{"compound": "Hf2TaMoGe2", "space_group": "Pmc21", "method": "MACE-MPA-0 (machine-learned potential)", "unit-cell volume [Å³]": 210.7, "number of atoms in the cell": 12}
{"compound": "Ag2CdSnSeS3", "space_group": "Cm", "method": "r2SCAN+rVV10", "volume of the unit cell (Z = 2) [Å³]": 398.9}
{"compound": "α-Mg3Sb2", "method": "PBE", "unit cell volume [Å³]": 133.1, "number of formula units Z": 1, "volume per atom [Å³]": 26.62}
{"compound": "BiTeSe4", "space_group": "P2/m", "method": "r2SCAN+D3(BJ)", "cell volume V [Å³]": 165.5, "number of formula units Z": 1}
{"compound": "strontium vanadium sulfide Sr2VS4", "space_group": "Pnma", "method": "r2SCAN", "cell volume (28 atoms) [Å³]": 691.0}
{"compound": "TaZnAl2 intermetallic", "space_group": "I-4m2", "method": "LDA+SOC", "cell volume V [Å³]": 120.2, "number of atoms in the cell": 8}
{"compound": "Zr4AlC2Sb", "space_group": "P-6m2", "method": "mBEEF", "unit-cell volume [Å³]": 139.3, "number of formula units Z": 1}
{"compound": "ZrAg6Al2 intermetallic", "space_group": "I4/mmm", "method": "PBEsol", "unit cell volume [Å³]": 304.6, "number of atoms in the cell": 18}
{"compound": "rubidium lanthanum tin bromide RbLaSnBr6", "space_group": "P312", "method": "PBEsol", "volume of the unit cell (9 atoms) [Å³]": 366.1}
{"compound": "magnesium molybdenum oxide Mg2MoO4", "space_group": "Fd-3m", "method": "r2SCAN+U", "conventional cell volume (56 atoms) [Å³]": 621.0}
{"compound": "hexagonal TaSi2", "method": "r2SCAN+rVV10", "volume of the unit cell [Å³]": 129.1, "number of formula units Z": 3}
{"compound": "scandium molybdenum boride ScMo2B6", "space_group": "P6/mmm", "method": "LAK", "unit cell volume (Z = 1) [Å³]": 82.48}
{"compound": "hafnium germanide Hf2Ge", "space_group": "I4/mcm", "method": "PBEsol", "unit cell volume (Z = 4) [Å³]": 224.8}
{"compound": "K2Co2F7", "space_group": "Ama2", "method": "r2SCAN+U", "unit cell volume [Å³]": 620.0, "number of atoms in the cell": 44}
{"compound": "Ti4Co7Ge6", "space_group": "Im-3m", "method": "PET-OMat-S (machine-learned potential)", "unit cell volume (Z = 2) [Å³]": 449.2}
{"compound": "AlSiCN", "space_group": "Pmn2_1", "method": "r2SCAN", "unit cell volume [Å³]": 83.04, "number of formula units Z": 2}
{"compound": "Hf2Au intermetallic", "space_group": "I4/mmm", "method": "r2SCAN", "unit cell volume [Å³]": 121.8, "number of atoms in the cell": 6}
{"compound": "Co5InGa4 intermetallic", "space_group": "P4/mmm", "method": "r2SCAN", "conventional cell volume [Å³]": 247.0, "number of formula units Z": 2}
{"compound": "HfPd3Au2 intermetallic", "space_group": "Cmmm", "method": "SevenNet-l3i5 (machine-learned potential)", "cell volume V [Å³]": 203.4, "number of formula units Z": 2}
{"compound": "strontium magnesium silicide SrMgSi", "space_group": "F-43m", "method": "revTPSS", "unit cell volume (12 atoms) [Å³]": 339.8}
{"compound": "ordered Sn0.5Si0.5BiTe3", "space_group": "P31m", "method": "vdW-DF-C09", "volume of the conventional unit cell (10 atoms) [Å³]": 339.0, "volume per atom [Å³]": 33.90}
{"compound": "hafnium titanium nitride HfTi2N3", "space_group": "P-3m1", "method": "PET-OMat-S (machine-learned potential)", "unit cell volume [Å³]": 62.16, "number of atoms in the cell": 6}
{"compound": "S", "space_group": "P-1", "method": "rev-vdW-DF2", "unit cell volume [Å³]": 726.0, "number of atoms in the cell": 28, "volume per atom [Å³]": 25.93}
{"compound": "titanium tin oxide TiSnO4", "space_group": "P-42_1m", "method": "r2SCAN", "unit-cell volume [Å³]": 135.1, "number of formula units Z": 2, "volume per atom [Å³]": 11.26}